DFT results

| Compound | Space group | Functional | Remark | Net moment [μB/formula unit] |
|---|---|---|---|---|
| S₁₄Se₁₀Te₆W₁₅ | P3 | HSE06+D3 | - | 0.00 |
| Al₃O₆Pt₇ | P-3m1 | r2SCAN | the magnetic order is undecided | 0.87 |